Computed values

DFT-r2SCAN predicts that MoIrCo (P21/m) has a unit cell volume of 79.47 Å³ and a number of formula units Z of 2. DFT (LDA) gives ordered W0.25Mo0.75Se2 (Pm) a unit cell volume of 240.2 Å³ and a number of atoms in the cell of 12. rev-vdW-DF2 predicts that FePSe4 (C2/m) has a volume of the unit cell (12 atoms) of 240.2 Å³. DFT-PBEsol predicts that Sr3Sc2Ag2O5Se2 (I4/mmm) has a unit cell volume of 464.3 Å³ and a number of formula units Z of 2.